Calculated properties

r²SCAN+rVV10 with the RPA's correction run on BaHf4S8 (R-3m, No. 166), neutral vacancy on the S sublattice finished: sulfur vacancy energy E_vac with the random-phase approximation (RPA) correction = 4.42 eV